First-principles data

Task: estimate the AMSET in r2SCAN with spin-orbit coupling result for InSb2S4I (space group C2/m) (temperature: 300, carriers: holes, doping: 19).
Answer: μ_h (AMSET, 300 K) 5 cm²/(V s), S (AMSET, p = 10¹⁹ cm⁻³, T = 300 K) 385 μV/K and AMSET-calculated p-type power factor maximized over carrier concentration at 300 K 11.9 μW/(cm K²)

Q: What does AMSET without the carriers' screening of phonons (r2SCAN's bands fitted to HSE06's, with spin-orbit coupling) give for CdAsP (space group Pna21) (temperature: 300, bands: hse06, carriers: holes, doping: 19)?
A: The μ_h (AMSET, 300 K) is 133 cm²/(V s), the hole mobility μ_h at 300 K along the second-highest-mobility axis (AMSET) is 140 cm²/(V s), the POP share of the total hole scattering rate at 300 K (pure crystal) is 93 %, the inverse hole lifetime due to polar phonons in the impurity-free crystal at 300 K is 26.1 per ps, the μ_h (p = 10¹⁹ cm⁻³, 300 K, AMSET) is 87 cm²/(V s) and the AMSET electrical conductivity at 300 K for a hole concentration of 10¹⁹ cm⁻³ is 139 S/cm.

Q: What does AMSET without the carriers' screening of phonons (r2SCAN's bands fitted to HSE06's, with spin-orbit coupling) give for 2H beta-gallium selenide?
A: The μ_h (AMSET, 300 K) is 133 cm²/(V s), the AMSET-calculated p-type power factor maximized over carrier concentration at 300 K is 5.1 μW/(cm K²), the S (AMSET, p = 10¹⁹ cm⁻³, T = 300 K) is 216 μV/K, the peak p-type ZT at 300 K with an assumed lattice thermal conductivity is 0.14, the hole mobility μ_h at 300 K along the second-highest-mobility axis (AMSET) is 40 cm²/(V s) and the inverse hole lifetime due to polar phonons in the impurity-free crystal at 300 K is 35.3 per ps.
When it is measured, the hole mobility is 60 cm²/(V s) (hexagonal, in the basal plane).